DFT results

At the r2SCAN with HSE06 band edges level, a Zn vacancy (VZn) in BaO8P2Zn2 (#14) (Wyckoff 4e, x = 0.43, y = 0.07, z = 0.71) shows a (-1/-2) level relative to the valence band maximum of 2.83 eV and a (-1/-2) level's depth below the conduction band minimum of 3.28 eV.